Simulation summary

RPBE run on (121) Eu₃GaO surface in No. 74 (remark: on (121), next to Eu and Ga) finished: barrier to splitting adsorbed N2 in RPBE = 0.49 eV, energy of N2's fragments side by side in RPBE = -1.85 eV